Compound & Symmetry & Functional & Superconducting transition temperature from anisotropic Eliashberg theory [K] \\
\hline
thorium niobium carbide ThNbC$_{2}$ & R$\bar{3}$m, no. 166 & anisotropic Eliashberg theory in PBEsol & 4.7 \\